DFT results

PET-OMat-S (machine-learned potential) gives LaTlSeTe in P-6m2, #187 a cell volume of 285.1 Å³ and a number of formula units Z of 2.